First-principles data

Formula & Space group & Functional & Remark & Total spin moment [μB per formula unit] \\
\hline
Br2 I4 Mo1 Rb2 & I4/mmm & BEEF-vdW & another spin order may be lower & 2.00 \\
SiBr2 & Pnma & r2SCAN+rVV10 & - & 0.00 \\
Cd1 Cl2 O8 & P3̄ & optB86b-vdW & - & 0.00 \\
La3 N1 O5 Th1 & Pm & HSE06 & - & 0.00 \\
Fe5 Ti3 & Im3̄m & PBEsol & another spin order may be lower & 4.28 \\
Br2 Cs1 Cu2 I1 & Cmcm & r2SCAN & - & 0.00 \\
Sn3 Ti2 Zr3 & P6₃/mcm & r2SCAN & - & 0.00 \\
Hf2 Sc1 Te2 Ti1 & C2/m & r2SCAN+rVV10 & - & 0.00 \\
Fe16 Sc1 Ti3 Zr4 & P4̄3m & r2SCAN & - & 27.45 \\
Fe1 Si1 & P6₃/mmc & PBEsol & another spin order may be lower & 1.29 \\
NaAg(NO3)F & P212121 & r2SCAN & - & 0.00 \\
Zr2AlN & P63/mmc & r2SCAN+rVV10 & - & 0.00 \\
K4Pr2Se2S5 & P2 & r2SCAN & 4f moments left out & 0.00 \\
CoIr3 & Pm-3m & r2SCAN & - & 0.00 \\
Mn7 O8 & P4̄2m & r2SCAN+U & - & 3.0 \\
2H-LiNbSe2 & P63/mmc & r2SCAN+rVV10 & - & 0.00 \\
Cu15Zn4In & P4/mmm & r2SCAN & - & 0.00 \\
Li2 O3 Zn2 & C2 & r2SCAN & - & 0.00 \\
tetragonal USi₂ & - & BLYP & in its own antiferromagnetic order & 0.00 \\
rocksalt ZrSe & Fm3̄m & r2SCAN+rVV10 & - & 0.00 \\
Ge1 K1 La1 Se4 & P2₁ & PBE & - & 0.00 \\
O40 P7 Ti5 W4 & P1 & r2SCAN+U & the magnetic order is undecided & 1.00 \\
Co1 Nb1 Ti4 & P4/mmm & PBEsol & - & 0.20 \\
O6 Rh2 W1 & I4/m & r2SCAN & - & 0.00 \\